Computed values

Compound & Space group & Functional & Remark & Result \\
\hline
Sc2MnCo3 & No. 65 & optB88-vdW & another spin order may be lower & M_tot per f.u. 4.50 μ_B \\
MgMnTe2 & No. 115 & r2SCAN+rVV10 & - & magnetic moment per formula unit 0.00 μB \\
NiYScSiO6 & No. 146 & DD-r2SCANH & another spin order may be lower & total spin moment 2.0 μB/formula unit \\
Ca2NiGaGe2 & No. 58 & GGA-PBE & - & total magnetic moment per formula unit 0.00 μB \\
Na2EuF6 & No. 38 & r2SCAN meta-GGA & - & total magnetic moment per formula unit 5.00 μB \\
BaAu2SiS4 & No. 89 & r2SCAN meta-GGA & - & net magnetic moment 0.00 μB/formula unit \\
CaPdP & No. 187 & r2SCAN meta-GGA & - & total magnetic moment 0.00 μB/formula unit \\
MoRuCo4 & No. 216 & LDA (VWN) & another spin order may be lower & total spin moment 2.93 μB/formula unit \\
BaNiTe3 & No. 11 & r2SCAN meta-GGA & - & magnetic moment per formula unit 0.00 μB \\
Gd9ZnGa2 & No. 65 & HSE06 hybrid DFT & another spin order may be lower & magnetic moment per formula unit 72.34 μB \\
TiCo5Al4 & P4/mmm & WC & - & net moment per formula unit 0.00 μB \\
Fe2Al & No. 164 & r2SCAN meta-GGA & - & total magnetic moment 4.77 μB/formula unit \\